When Ir2AsO5 (P21/c) is calculated with r²SCAN+rVV10 (remark: the magnetic order is undecided), the net moment is 0.03 μB per atom. When PaBr3 (P-1) is calculated with r²SCAN+rVV10, the nearest neighbours (Pa–Br) is 2.85 Å. We ran r²SCAN+rVV10, without spin-orbit coupling, averaged at 300 K, over all directions on MgCd2Se2S (Cmc21) and found that its mean hole mass is 1.35 mₑ. When Ti5Si3(0001)//Si0.5Ge0.5(111) interface, B on Ge/Si site (0.63×10¹⁴ cm⁻²) is calculated with r2SCAN meta-GGA (remark: another sort of site lies lower; an idealized interface; this method failed its lab check), the shift of the electron barrier (doped less clean) is -0.01 eV. When Na2Ga2GeS6 (Fdd2) is calculated with the study of doping limits (r²SCAN, against HSE06's band edges), the n-type doping limit below the conduction-band bottom is 1.33 eV and the p-type doping limit above the valence-band top is 0.99 eV. When Ti5Rh (Cmmm) is calculated with r2SCAN meta-GGA, the mean Bader charge (Ti) is 0.43 e and the mean Bader charge (Rh) is -2.17 e. When C14F8S2 (P21/c) is calculated with r²SCAN+D3(BJ), the volume is 12.9 Å³ per atom. When Cs2KTiF6 (Immm) is calculated with r²SCAN+U, the mean Bader charge (Cs) is 0.92 e, the mean Bader charge (K) is 0.89 e, the mean Bader charge (Ti) is 2.19 e and the mean Bader charge (F) is -0.82 e.